Simulation summary

GGA-PBEsol run on YSc3O6 (R-3) finished: frequency of the lowest Γ-point optical mode (negative values denote imaginary frequencies) = 134.6 1/cm, average κL at 300 K = 9.095 W m-1 K-1, 300 K lattice thermal conductivity (LTC) transverse to the c axis = 10.32 W m-1 K-1, c-axis component of the lattice thermal conductivity tensor at 300 K = 6.650 W m-1 K-1, average κL at 300 K (isotopically pure) = 9.097 W m-1 K-1
GGA-PBEsol run on HgBe5S3Se3 (P3m1) finished: frequency of the lowest Γ-point optical mode (negative values denote imaginary frequencies) = 28.13 1/cm, mean clamped-ion dielectric constant = 6.467, directionally averaged long-wavelength refractive index = 2.543
GGA-PBEsol run on SrZnSi (P63/mmc) finished: frequency of the lowest Γ-point optical mode (negative values denote imaginary frequencies) = 88.53 1/cm
GGA-PBEsol run on Zr3AuGa5 (P-62m) finished: frequency of the lowest Γ-point optical mode (negative values denote imaginary frequencies) = 11.95 1/cm